When AgCrP₂S₆ (space group P2/c, monoclinic) is calculated with r²SCAN, the magnetic moment is 0.00 μB per formula unit.

We ran r²SCAN on SrAu₂Zn₂ (space group I4/mmm, tetragonal) and found that its magnetic moment is 0.00 μB per formula unit.

We ran MS2 on schafarzikite (FeSb₂O₄) and found that its magnetic moment is 0.00 μB per formula unit.

We ran r2SCAN+rVV10 on Pb27CoSn8Te36 (space group Pm) and found that its magnetic moment is 0.00 μB per formula unit.

We ran r²SCAN on TiV₂O₄ (space group P3̄m1, trigonal) and found that its magnetic moment is 0.00 μB per formula unit.

We ran r²SCAN on Zr₃Ni₆Al₂ (space group Im3̄m, cubic) and found that its magnetic moment is 0.00 μB per formula unit.

When GdNi4Ge (space group Cmmm) is calculated with r²SCAN (remark: another spin order may be lower), the magnetic moment is 7.09 μB per formula unit.

We ran HSE06+D3(BJ) on CuF₃ (space group C2/m, monoclinic) (remark: other calculations of this phase find no net moment) and found that its magnetic moment is 2.0 μB per formula unit.